First-principles data

1. CuO$_6$Pb$_2$Te (space group I4/m, tetragonal): r2SCAN+rVV10 cell volume 255.6 Å³, number of atoms in the cell 20
2. Ba2ScHfO6 (space group Fm-3m): LAK cell volume 598.3 Å³, number of atoms in the cell 40